When K2PdCl4F2 in I4/mmm, no. 139 is calculated with r2SCAN meta-GGA, the F 2p orbital occupancy per atom is 5.6 and the VBM-referenced center of mass of the occupied F 2p partial DOS is -2.44 eV.
We ran r2SCAN meta-GGA on AgPu(SO4)2 in C2/m, no. 12 and found that its magnetisation μ_0M is 0.34 T.
When CdZnTe2 in Cm is calculated with HSE06 + spin-orbit coupling, the Seebeck coefficient at zero doping and 900 K with 1/τ(E) ∝ DOS(E) is -884 uV/K.
When PdInSb in F-43m, no. 216 is calculated with r2SCAN meta-GGA, the average volume per atom is 22.6 Å³/atom.
When Ni2Ge on top of BAs(110) is calculated with r2SCAN with HSE06 band edges (remark: this method failed a lab check: a barrier's change between two contacts on one III–V crystal; this method failed a lab check: a barrier's change between two nitrides or other such compounds on Si or Ge), the n-type Schottky barrier height is 1.33 eV and the p-type Schottky barrier height is 0.43 eV.
We ran r2SCAN meta-GGA on dibarium titanate in P21/c, no. 14 and found that its E_above_hull is 0.0 meV atom⁻¹, its crystal binding energy relative to isolated atoms is 6.16 eV atom⁻¹ and its crystallographic density D_x is 5.16 g cm⁻³. Experiment gives it a density of 5.3 g/cm³ (pycnometric).
We ran r2SCAN meta-GGA on SrCa3Mn4O12 in Pmc21, no. 26 and found that its maximum local magnetic moment is 2.40 Bohr magnetons, its magnetisation μ_0M is 0.00 T and its E(lowest non-FM order) − E(FM) is -50 meV per magnetic atom.
We ran r2SCAN meta-GGA on Ca3Si8P14 in P21/c, no. 14 and found that its static dielectric constant for point-charge screening is 13.8.
When CaS(100) with a Ga2AsP(100) [zincblende (110)] overlayer is calculated with r2SCAN+rVV10, the ideal work of separation (W_sep) is 0.36 J m-2, the shortest film–substrate distance is 2.49 Å and the interface dipole potential step ΔV is 1.16 eV.
When RuIr3 in Pm-3m, no. 221 is calculated with r2SCAN meta-GGA, the Ru 4d partial density of states at the Fermi level per eV per Ru atom is 1.05 and the Ir 5d partial density of states at the Fermi level per eV per Ir atom is 0.69.
When Ba2MnF6 in I4/mmm, no. 139 is calculated with HSE06 hybrid DFT, the max. abs. magnetic moment per Mn atom (within atomic spheres) is 4.18 Bohr magnetons.
We ran DFT (PBEsol) on Ni2SiO4 in Fd-3m (+3% biaxial strain in the (001) plane, other dimensions held) and found that its magnetic moment per atom is 0.57 μ_B/atom.
When a-B54N46 (at.%, mass density 2.151 g cm⁻³) is calculated with r2SCAN+rVV10 (remark: a learned potential made the glass), the electronic contribution to the dielectric constant is 4.42 and the static dielectric constant is 6.36.
We ran r2SCAN+rVV10 with HSE06 band edges on I41/amd HfSiO4(110) on Fm-3m Na2Te(110) and found that its valence band offset of the film with respect to the substrate is -3.16 eV and its conduction band offset of the film with respect to the substrate is 1.41 eV.
We ran r2SCAN meta-GGA on ZrTi5N4 in C2/m, no. 12 and found that its percentage of the positive CTE contribution offset by negative-Grüneisen modes at room temperature (r2SCAN) is 0.00 % and its mean linear thermal expansion coefficient at room temperature within the full quasi-harmonic approximation (r2SCAN) is 6.4 ppm/°C.
We ran r2SCAN meta-GGA on PdPt2As2 in R-3m (on the lattice of PdPt2Sb2) and found that its lowest optical phonon frequency at Γ (imaginary shown as negative) is -62.25 cm^-1.
We ran r2SCAN meta-GGA on alpha-NaVO2 and found that its formation enthalpy is -2.43 eV atom⁻¹.
When Tl4Y3InS8 in R-3m, no. 166 is calculated with r2SCAN+rVV10, the average atomic basin volume of thallium from Bader analysis is 29.1 Å^3, the average atomic basin volume of yttrium from Bader analysis is 14.4 Å^3, the average atomic basin volume of indium from Bader analysis is 15.7 Å^3 and the average atomic basin volume of sulfur from Bader analysis is 28.8 Å^3.
We ran r2SCAN+rVV10 on the interface between CoAl(110) and CoSi(001) and found that its separation work is 3.49 J m-2, its work of adhesion W_ad (at most 2γ_metal) is 3.49 J m-2, its equilibrium contact angle is 72 deg and its interface distance d_int is 1.91 Å.
We ran DFT (PBEsol) on AgCuCl6 in P312, no. 149 (remark: without LO-TO splitting) and found that its highest phonon wavenumber at q = 0 (without LO–TO splitting) is 265 cm^-1.
We ran HSE06 hybrid DFT on K2HfWO6 in Fm-3m, no. 225 and found that its calculated minimum direct band gap is 3.43 eV, its calculated E_g^SOC is 3.29 eV and its calculated spin-orbit-corrected direct band-gap energy is 3.29 eV.
When Sc2MgAg2 in P4/mbm is calculated with r2SCAN meta-GGA, the elastic stiffness C11 is 104 GPa, the elastic stiffness C12 is 62.7 GPa, the elastic stiffness C13 is 61.6 GPa, the elastic stiffness C33 is 95.4 GPa, the elastic stiffness C44 is 19.8 GPa and the elastic stiffness C66 is 28.5 GPa.
We ran rev-vdW-DF2 on AgTe5 in Cmcm and found that its crystallographic density D_x is 6.95 g cm⁻³, its ΔE vs. competing phases is 6 meV atom⁻¹ and its total DOS at the Fermi energy is 0.58 per eV per atom.
We ran r2SCAN meta-GGA on Ba2PdGa3Sn4 in P-4m2, no. 115 and found that its ħω_p is 3.81 eV, its rms electron group velocity at E_F is 5.87 ×10⁵ m/s, its interconnect figure of merit ρλ is 24.8 ×10⁻¹⁶ Ω m², its smallest principal plasma frequency is 1.43 eV, its max. plasma freq. is 4.55 eV and its resistivity scaling figure of merit ρλ for the best axis is 18.1 ×10⁻¹⁶ Ω m².